Computed values

According to DFT-PBEsol, Mo7Co (space group R-3m) (remark: not the ground state) has a conventional cell volume (hexagonal axes) of 355.3 Å³ and a number of atoms in the cell of 24.